DFT (r2SCAN) predicts that MgTi2Ni3 [No. 123] has a Fermi-level density of states of 0.81 per eV per atom. DFT (r2SCAN) gives Sc2Pd2Bi [No. 127] a Fermi-level density of states of 0.56 per eV per atom. DFT (r2SCAN) gives Nb5Mo4Mn [No. 123] a Fermi-level density of states of 0.66 per eV per atom. DFT (r2SCAN) gives SrAgGe2 [No. 62] a Fermi-level density of states of 0.26 per eV per atom. DFT (r2SCAN) predicts that Ti2NiIr [No. 69] has a Fermi-level density of states of 0.93 per eV per atom. DFT (r2SCAN) gives LiRhIn2 [No. 225] a Fermi-level density of states of 0.35 per eV per atom. DFT (r2SCAN) predicts that Ba4CuAu [P21/c] has a Fermi-level density of states of 0.89 per eV per atom. DFT (r2SCAN) predicts that Ba3MgGa3 [P63/mmc] has a Fermi-level density of states of 0.44 per eV per atom. DFT (r2SCAN) gives Y2Ir3Ge [No. 194] a Fermi-level density of states of 0.60 per eV per atom. DFT (r2SCAN) predicts that Mg2Pd3 [No. 12] has a Fermi-level density of states of 0.26 per eV per atom. DFT (r2SCAN) gives Ca2Ir2InAl3 [Cm] a Fermi-level density of states of 0.47 per eV per atom. DFT (r2SCAN) predicts that LaMnAl11 [C2/m] has a Fermi-level density of states of 0.41 per eV per atom. DFT (r2SCAN) predicts that AcOsSi2 [No. 11] has a Fermi-level density of states of 0.39 per eV per atom. DFT (r2SCAN) gives Ta10W [No. 12] a Fermi-level density of states of 1.10 per eV per atom. DFT (r2SCAN) predicts that Ca2Cu5Ga5 [Pmmm] has a Fermi-level density of states of 0.32 per eV per atom. DFT (r2SCAN) gives Cr5NiRh6 [Immm] a Fermi-level density of states of 0.78 per eV per atom. DFT (r2SCAN) gives La2MnRh3Sn4 [No. 115] a Fermi-level density of states of 0.59 per eV per atom. r2SCAN+U predicts that AgMn7O12 [No. 204] has a Fermi-level density of states of 0.19 per eV per atom. DFT (r2SCAN) gives HfZrSbAs [P63mc] a Fermi-level density of states of 0.26 per eV per atom. DFT (r2SCAN) predicts that HfZrFeCu [No. 216] has a Fermi-level density of states of 0.70 per eV per atom. DFT (r2SCAN) predicts that Sr5InAl5 [P-6m2] has a Fermi-level density of states of 0.58 per eV per atom. DFT (r2SCAN) predicts that V2PdPt3 [Pmm2] has a Fermi-level density of states of 0.53 per eV per atom. DFT (r2SCAN) gives ordered LaMg0.5Zn1.5Au2 [No. 115] a Fermi-level density of states of 0.65 per eV per atom. r2SCAN+rVV10 predicts that La2Te [I4/mmm] has a Fermi-level density of states of 0.88 per eV per atom. DFT (r2SCAN) predicts that Zr2Co2Pt [No. 127] has a Fermi-level density of states of 0.64 per eV per atom. DFT (r2SCAN) gives Ti2VNi9 [No. 123] a Fermi-level density of states of 0.33 per eV per atom. DFT (r2SCAN) gives Ca2Ni7InP3 [No. 119] a Fermi-level density of states of 0.53 per eV per atom. DFT (r2SCAN) predicts that Sr2Pt4GaSn3 [P-4m2] has a Fermi-level density of states of 0.50 per eV per atom. DFT (r2SCAN) predicts that Rh2WO6 [P42/mnm] has a Fermi-level density of states of 0.028 per eV per atom. r2SCAN+rVV10 predicts that Sr2InBiAs [No. 11] has a Fermi-level density of states of 0.19 per eV per atom. DFT (r2SCAN) gives Hf2Ni3PdAl2 [No. 115] a Fermi-level density of states of 0.65 per eV per atom. DFT (r2SCAN) gives La6Cu5Au [No. 71] a Fermi-level density of states of 0.75 per eV per atom.